DFT results

MgVCu4Al2 [P4/mmm, no. 123] by r²SCAN -> zz component of the Mg electric-field-gradient tensor in its principal axis system 0.35 ×10²¹ V/m², asymmetry parameter η of the Mg EFG tensor 0.27, absolute value of the nuclear quadrupole coupling constant of magnesium 1.67 MHz, highest Mg NQR frequency 0.493 MHz, zz component of the V electric-field-gradient tensor in its principal axis system 0.85 ×10²¹ V/m², asymmetry parameter η of the V EFG tensor 0.64